Computed values

Q: What does HSE06 give for GaLaH4F2 in I4/mmm?
A: The CBM effective mass is 0.85 mₑ.

Task: estimate the r²SCAN result for Pt3Ti3Ge2Si in Imm2 (-1.6% equibiaxial strain in (001)).
Answer: CBM effective mass 0.51 mₑ

Task: estimate the PBEsol result for LaY3Ge2Mo2O16 in C2 (+3% equibiaxial strain in (010)) (remark: doubtful).
Answer: CBM effective mass 2.45 mₑ

Q: What does r²SCAN give for ZnGe2O5 in C2/c?
A: The CBM effective mass is 0.28 mₑ.

Q: What does rev-vdW-DF2 give for ZrIn2Br6 in R-3?
A: The CBM effective mass is 1.67 mₑ.

Task: estimate the PBEsol result for AuLaBaS2Se in Cmcm.
Answer: CBM effective mass 0.74 mₑ

Task: estimate the r2SCAN+rVV10 result for TlAgB2Cl8 in R-3.
Answer: CBM effective mass 1.10 mₑ

Q: What does PBEsol give for Cd4Zn2SeS3Te2 in C2?
A: The CBM effective mass is 0.08 mₑ.

Task: estimate the r²SCAN result for SnCaC2O6 in R-3 (-1.5% equibiaxial strain in (0001)).
Answer: CBM effective mass 1.11 mₑ

Task: estimate the r²SCAN result for K2Mo2O11Se2 in Pnma.
Answer: CBM effective mass 5.80 mₑ

Q: What does r2SCAN+U give for Mn2OF2 in P1?
A: The CBM effective mass is 0.48 mₑ.

Task: estimate the r2SCAN+rVV10 result for C15H19N in P-1.
Answer: CBM effective mass 8.20 mₑ

Q: What does r²SCAN give for ZnAl2Se4 in I-4?
A: The CBM effective mass is 0.23 mₑ.

Q: What does PBEsol give for LuYSi2O7 in C2?
A: The CBM effective mass is 0.49 mₑ.

Task: estimate the r2SCAN+rVV10 result for C23H12OS2 in C2.
Answer: CBM effective mass 5.60 mₑ

Task: estimate the r²SCAN result for ordered K0.5Rb0.5CdIrCl6 in C2 (remark: doubtful).
Answer: CBM effective mass 4.27 mₑ